First-principles data

r2SCAN+U gives V10BaO15 [Cmce, no. 64] a volumetric mass density of 5.24 g cm⁻³ and an E_compound − E_competing phases of -23 meV/atom. r²SCAN gives CaLiN [Pnma, no. 62] a volumetric mass density of 2.39 g cm⁻³, an E_compound − E_competing phases of -37 meV/atom and a cohesive energy (E_coh) of 3.59 eV/atom. r²SCAN gives GeNb2O6 [Cc] (no spin) a volumetric mass density of 5.14 g cm⁻³ and a cohesive energy (E_coh) of 6.29 eV/atom. r2SCAN+rVV10 gives amorphous Hf0.6Al0.19Zr0.16Ti0.05Ox (remark: a learned potential made the glass) a specific mass of 7.53 g cm⁻³. r²SCAN predicts that Li2SnO3 [C2/c] has a volumetric mass density of 4.263 g cm⁻³, a mean nearest-neighbour distance of 1.925 Å, a length of lattice vector a of 9.980 Å, a length of lattice vector b of 5.803 Å, a c-axis length of 5.846 Å and a β (conventional cell) of 123.8 degrees. As measured, Li2SnO3 (β, C2/c) has a density of 4.98 g/cm³ (single crystal, X-ray density, X-ray diffraction). r²SCAN gives HgZnS2 [I-42d] a volumetric mass density of 6.09 g cm⁻³, an E_compound − E_competing phases of 22 meV/atom and a cohesive energy (E_coh) of 2.55 eV/atom. r²SCAN predicts that Bi2FeHf6 [P-62m, no. 189] has a volumetric mass density of 13.3 g cm⁻³. GGA-PBEsol gives PdZrGe [P-62m, no. 189] a volumetric mass density of 8.910 g cm⁻³, a mean nearest-neighbour distance of 2.628 Å, a length of lattice vector a of 6.733 Å, a c-axis length of 3.849 Å and an average nearest-neighbor distance at the 11-coordinate Zr site of 2.933 Å. r²SCAN gives amorphous Co–Zr–Si–B (56 at.% Co, 15 at.% Zr, 16 at.% Si and 13 at.% B) (remark: a learned potential made the glass) a specific mass of 7.37 g cm⁻³. r²SCAN predicts that PbTa3TiB4 [Immm, no. 71] has a volumetric mass density of 11.79 g cm⁻³, a cohesive energy (E_coh) of 6.98 eV/atom and a D(EF) of 0.229 per eV per atom. r²SCAN gives Mn6ScSi6 [P6/mmm, no. 191] a volumetric mass density of 5.35 g cm⁻³, an E_compound − E_competing phases of 2 meV/atom, a cohesive energy (E_coh) of 4.38 eV/atom and a D(EF) of 0.21 per eV per atom. r2SCAN+rVV10 predicts that Ba4As2Te [Cc, no. 9] has a volumetric mass density of 5.35 g cm⁻³, an E_compound − E_competing phases of -44 meV/atom and a cohesive energy (E_coh) of 4.12 eV/atom. r²SCAN predicts that IrCu3 [P63/mmc, no. 194] has a volumetric mass density of 12.92 g cm⁻³, a mean nearest-neighbour distance of 2.579 Å, a length of lattice vector a of 5.198 Å, a c-axis length of 4.207 Å and an average distance from Cu to its 12 nearest neighbors of 2.590 Å. r²SCAN gives AlCo2Fe2 [R-3m, no. 166] a volumetric mass density of 7.34 g cm⁻³, an E_compound − E_competing phases of 40 meV/atom, a cohesive energy (E_coh) of 4.76 eV/atom and a D(EF) of 0.41 per eV per atom. r²SCAN predicts that WCa3N3 [Cmcm, no. 63] has a volumetric mass density of 4.97 g cm⁻³, an E_compound − E_competing phases of 22 meV/atom, a cohesive energy (E_coh) of 5.17 eV/atom and a D(EF) of 0.34 per eV per atom. r²SCAN predicts that Pb4Au3Cs [Cmcm, no. 63] has a volumetric mass density of 10.47 g cm⁻³, an E_compound − E_competing phases of 60 meV/atom, a cohesive energy (E_coh) of 2.93 eV/atom and a D(EF) of 0.40 per eV per atom. r²SCAN predicts that Pd5TlSb3 [Cmcm] has a volumetric mass density of 9.55 g cm⁻³, an E_compound − E_competing phases of 53 meV/atom, a cohesive energy (E_coh) of 3.72 eV/atom and a D(EF) of 0.37 per eV per atom. r2SCAN+rVV10 predicts that amorphous Si-Al-O-N (cation ratio Si:Al = 90:10, N/(N+O) = 0.2) (remark: a learned potential made the glass) has a gravimetric density of 2.545 g cm⁻³, a Young's modulus of 112 GPa, an average coordination number of the cations of 4.03, an average bond length of 1.668 Å and an energy of formation ΔEf of -2.52 eV/atom. r²SCAN gives InMo2Ti [P4/nmm, no. 129] a volumetric mass density of 8.06 g cm⁻³, an E_compound − E_competing phases of 78 meV/atom, a cohesive energy (E_coh) of 4.69 eV/atom and a D(EF) of 0.64 per eV per atom. r²SCAN predicts that TiMnH [P4/mmm] has a volumetric mass density of 5.40 g cm⁻³, a cohesive energy (E_coh) of 3.69 eV/atom and a D(EF) of 0.46 per eV per atom. r²SCAN predicts that Au4AgSr2Sb3 [P-4m2, no. 115] has a volumetric mass density of 9.590 g cm⁻³, a mean nearest-neighbour distance of 2.882 Å, a length of lattice vector a of 4.670 Å, a c-axis length of 11.41 Å and an average nearest-neighbor distance at the 16-coordinate Sr site of 3.622 Å. r²SCAN predicts that amorphous Co–Zr–B (73 at.% Co, 5 at.% Zr and 22 at.% B) (remark: a learned potential made the glass) has a specific mass of 8.17 g cm⁻³. r2SCAN+rVV10 predicts that amorphous Si-La-O-N (cation ratio Si:La = 61:39, N/(N+O) = 0.2) (remark: a learned potential made the glass) has a specific mass of 4.37 g cm⁻³. r2SCAN+rVV10 predicts that Na2H4TeO6 (disodium tetrahydrogen orthotellurate) [C2/m, no. 12] has a volumetric mass density of 3.50 g cm⁻³, an E_compound − E_competing phases of -26 meV/atom and a cohesive energy (E_coh) of 3.78 eV/atom.